Simulation summary

BaTl<sub>2</sub> (#194) / r²SCAN / unscreened plasma energy of free electrons: 1.84 eV / least unscreened plasma energy over polarisations: 1.40 eV / lowest plasmon: 8.60 eV / plasmonic quality −ε1/ε2 at 633 nm: 0.50 / sunlight absorbed by an opaque piece: 39 % / daylight through a 10 nm film: 26 %
CaFeSbO<sub>5</sub> (#15) / r2SCAN+U / energy above hull: 42 meV/atom / density: 4.73 g/cm³ / formation energy with spin-orbit coupling: -2.172 eV/atom